2H-tungsten(IV) selenide, V_W by HSE06 (remark: another spin is within 0.1 eV) => magnetic moment (q = 0) 0 Bohr magnetons, magnetic moment (q = -1) 3 Bohr magnetons, magnetic moment (q = -2) 2 Bohr magnetons, magnetic moment (q = -3) 1 Bohr magnetons
cubic yttrium sesquioxide, Ge_Y by HSE06 (remark: some electrons of Ge_Y(-2) may be the host's own) => magnetic moment (q = -2) 1 Bohr magnetons
zinc-blende boron monoarsenide, As_B–As_B by HSE06 (remark: another spin is within 0.1 eV) => magnetic moment (q = +2) 0 Bohr magnetons
tungstenite (tungsten(IV) sulfide) in P63/mmc, Se_S by HSE06 => magnetic moment (q = 0) 0 Bohr magnetons